At the r²SCAN level, As4 S3 Si1 Y8 (R-3m) shows a compression modulus of 84 GPa.

According to r²SCAN, VPt12Al3 (P4/mmm) has a compression modulus of 250 GPa.